Computed values

r²SCAN+rVV10 predicts that GeSeS (P2₁/c) has a cell volume V (Z = 4) of 308.9 Å³.
r2SCAN meta-GGA gives MnEuLi₃N₃ (R-3) a unit cell volume (hexagonal axes, Z = 6) of 538.1 Å³.
PBEsol+D3(BJ)-ATM gives Sr3CaTe4 (Cmmm) a cell volume of 533.6 Å³ and a number of formula units Z of 2.
r²SCAN+rVV10 predicts that SnCu₃ (Pm-3m) has a conventional cell volume (Z = 1) of 55.36 Å³.